formula & symmetry & method & volume of the conventional unit cell [Å³] & number of atoms in the cell & volume per atom [Å³] \\
\hline
cubic Co$_{23}$Zr$_6$ & Fm-3m & r2SCAN meta-GGA & 1514 & 116 & 13.05 \\